{"formula": "tetragonal BaZnAg2Ga", "sg": "No. 107", "xc": "DFT-r2SCAN", "unit cell volume [Å³]": 233.2, "number of formula units Z": 2}
{"formula": "Mg4In3Ge", "sg": "P4/mmm", "xc": "PET-OMat-S (machine-learned potential)", "unit cell volume (Z = 1) [Å³]": 180.5}
{"formula": "Hg3Zn2S5", "sg": "Cm", "xc": "DFT-HSE06", "unit cell volume (20 atoms) [Å³]": 468.0}
{"formula": "orthorhombic BaSe3", "sg": "No. 63", "xc": "DFT-PBEsol", "unit cell volume (16 atoms) [Å³]": 513.6, "volume per atom [Å³]": 32.10}